Simulation summary

Task: estimate the r2SCAN+rVV10 result for the (213) triclinic SbTeSe3 surface (#2) (remark: perhaps lowered by a distortion).
Answer: surface energy 0.28 J/m2

Task: estimate the r2SCAN meta-GGA result for the (111) tetragonal Li4BaPd2 surface (#136).
Answer: surface energy 0.64 J/m2

Q: What does DFT (PBEsol) give for the (10-10) rhombohedral Sc2Au4ZnGa surface (#166) (6.6 Å film)?
A: The surface energy is 1.25 J/m2.

Task: estimate the r2SCAN meta-GGA result for the (102) tetragonal DyNi2P2 surface (#139) (no spin).
Answer: surface energy 1.30 J/m2

Task: estimate the r2SCAN meta-GGA result for the (11-1) surface of LiTa3O8 (C2/c).
Answer: surface energy 1.18 J/m2

Q: What does SevenNet-l3i5 (machine-learned potential) give for a (110) slab of cubic dimanganese arsenide (Mn2As) (#216) (3.9 Å film)?
A: The surface energy is 1.81 J/m2.

Q: What does r2SCAN meta-GGA give for the (100) tetragonal ScZr2In surface (#139)?
A: The surface energy is 1.50 J/m2.

Task: estimate the r2SCAN meta-GGA result for the (20-21) hexagonal iron monostannide surface.
Answer: surface energy 1.11 J/m2

Experiment gives TiO2 (rutile, P42/mnm) a mean surface energy of 2.2 J/m² (calorimetry).
Q: What does r2SCAN meta-GGA give for the (110) surface of TiO2 (C2)?
A: The surface energy is 0.74 J/m2.

Q: What does r2SCAN+rVV10 give for a (12-1) slab of monoclinic lanthanum orthoantimonate (LaSbO4) (#14)?
A: The surface energy is 0.86 J/m2.

Task: estimate the r2SCAN meta-GGA result for the (111) triclinic ThTi7O16 surface (#1).
Answer: surface energy 0.99 J/m2

Q: What does r2SCAN meta-GGA give for the (110) orthorhombic ordered AlSb0.5As0.5 surface (#31)?
A: The surface energy is 0.59 J/m2.